We ran DFT-LDA on monoclinic In2AgZn (space group Pm, No. 6) (with the lattice vectors of Au2AgZn) and found that its density of states within about 0.2 eV of the Fermi level is 0.327 states/eV per atom and its mean Fermi velocity is 10.94 10⁵ m/s.
When orthorhombic AuIn4 (space group Ccce, No. 68) is calculated with r2SCAN meta-GGA, the states at the Fermi level is 0.40 per eV per atom.
We ran r2SCAN meta-GGA on the tetragonal BaNiSn2Ge (101) surface (space group I4mm, No. 107) (terminated by a half layer of Ba over Sn and Ni) and found that its work function is 2.7 eV.
We ran r2SCAN meta-GGA on trigonal Sr2MgAg6 (space group P-3m1, No. 164) and found that its field gradient Vzz (Sr) is 0.29 ×10²¹ V/m², its field gradient's asymmetry (Sr) is 0.00, its quadrupole coupling size (Sr) is 2.15 MHz, its highest NQR line (Sr) is 0.358 MHz, its field gradient Vzz (Mg) is -0.21 ×10²¹ V/m² and its field gradient's asymmetry (Mg) is 0.00.
We ran r2SCAN+U on RaCoTeO6 (space group C2) and found that its largest spin moment within a sphere is 0.97 μB.
We ran DFT (PBEsol) on Ga2BiSb (space group P-4m2) and found that its volume is 30 Å³ per atom.
We ran r2SCAN+U on tetragonal Mg6MnVO8 (space group P4/mmm, No. 123) and found that its rms displacement at 298 K (O, c) is 0.066 Å and its rms displacement at 298 K (O, perpendicular to c) is 0.066 Å.
When the monoclinic BaIn4Sb2 (010) surface (space group C2/m, No. 12) (d_slab = 7.6 Å) is calculated with DFT (PBEsol), the work function is 3.7 eV.
When monoclinic La6Pt3Ge (space group P21/m, No. 11) is calculated with r2SCAN meta-GGA, the field gradient Vzz (Ge) is 0.75 ×10²¹ V/m², the field gradient's asymmetry (Ge) is 0.77, the quadrupole coupling size (Ge) is 3.54 MHz and the highest NQR line (Ge) is 0.560 MHz.
When Li on Mg's site in MgZnSe2 (space group Cm) (site 2a at 0 0 0) is calculated with r2SCAN+rVV10 with HSE06 band edges (remark: further charges may be stable), the transition level above valence band (0/-1) is 0.66 eV and the transition level below conduction band (0/-1) is 2.33 eV.
We ran r2SCAN+rVV10 on cubic GaCr2Te4 (space group Fd-3m, No. 227) and found that its volume is 27 Å³ per atom.
When tetragonal CaMg6MnO8 (space group P4/mmm, No. 123) is calculated with r2SCAN+U, the electron density of states mass is 0.35 m_e, the effective density of conduction states at 300 K is 5.3e+18 per cm³, the distance to the next conduction band of its spin is 0.86 eV, the hole mass is 2.5 m_e, the hole density of states mass is 7.0 m_e and the effective density of valence states at 300 K is 4.6e+20 per cm³.